HgTaS2 [P-6m2]; r2SCAN; unit cell volume (Z = 1) 90.28 Å³
Na2In2GeS6 [Cc]; AM05; unit cell volume 1151 Å³; number of atoms in the cell 44